First-principles data

monoclinic lithium metavanadate by r²SCAN => net magnetization 0.00 μ_B/atom
monoclinic In$_{2}$K$_{2}$O$_{6}$Pb (space group C2/m, No. 12) by r²SCAN => net magnetization 0.00 μ_B/atom